Calculated properties

LaCu2BS4 (I-42m, #121), gap: HSE06, wavelength: 589, thickness: 500 | r2SCAN with independent particles and HSE06's gap | electronic permittivity by independent particles 7.59
CsK3Pd2H4 (P4/mmm, #123), gap: HSE06, wavelength: 589, thickness: 500 | r2SCAN with independent particles and HSE06's gap | electronic permittivity by independent particles 4.92
Hg3SnF6 (P-1, #2) | r2SCAN+rVV10 with independent particles and HSE06's gap | electronic permittivity by independent particles 4.52 | spread of the onset of absorption between polarisations 0.27 eV | limiting solar efficiency of a film 500 nm thick 5.2 % | absorption coefficient at 589 nm 0.00 per μm
tetragonal Na3SbS4 | an independent-particle absorption spectrum (r2SCAN, shifted to HSE06's gap) | electronic permittivity by independent particles 4.56 | long-wave birefringence by independent particles 0.019 | long-wave refractive index by independent particles 2.14 | Abbe number 14.0 | spread of the onset of absorption between polarisations 0.11 eV | calculated height of the onset of absorption above the band gap 0.39 eV
Sc2Hf2O7 (Amm2, #38) | an independent-particle absorption spectrum (r2SCAN, shifted to HSE06's gap) | electronic permittivity by independent particles 4.26 | spread of the onset of absorption between polarisations 0.20 eV | absorption coefficient at 589 nm 0.00 per μm | birefringence at 589 nm 0.033 | calculated height of the onset of absorption above the band gap 0.33 eV
HfTi2O3N2 (Cmcm) | r2SCAN with independent particles and HSE06's gap | electronic permittivity by independent particles 6.11 | Abbe number 12.0 | spread of the onset of absorption between polarisations 0.22 eV | limiting solar efficiency of a film 500 nm thick 2.1 % | absorption coefficient at 589 nm 0.00 per μm
LiP (P3221), gap: HSE06, wavelength: 589, thickness: 500 | r2SCAN+D4 with independent particles and HSE06's gap | electronic permittivity by independent particles 11.84
Ac2CdO4 (I4/mmm, #139) | an independent-particle absorption spectrum (r2SCAN, shifted to HSE06's gap) | electronic permittivity by independent particles 4.32 | long-wave birefringence by independent particles 0.081 | long-wave refractive index by independent particles 2.08 | spread of the onset of absorption between polarisations 0.35 eV | calculated height of the onset of absorption above the band gap 1.96 eV
RbBr2Cl (Pnma, #62) | r2SCAN+rVV10 with independent particles and HSE06's gap | electronic permittivity by independent particles 4.06 | Abbe number 10.3 | spread of the onset of absorption between polarisations 0.20 eV | absorption coefficient at 589 nm 0.00 per μm
Rb3TeF (Pm-3m) | r2SCAN with independent particles and HSE06's gap | electronic permittivity by independent particles 3.60 | Abbe number 10.7 | spread of the onset of absorption between polarisations 0.00 eV | limiting solar efficiency of a film 500 nm thick 3.8 % | absorption coefficient at 589 nm 0.00 per μm
cubic Li2S, gap: HSE06, wavelength: 589, thickness: 500 | r2SCAN with independent particles and HSE06's gap | electronic permittivity by independent particles 3.76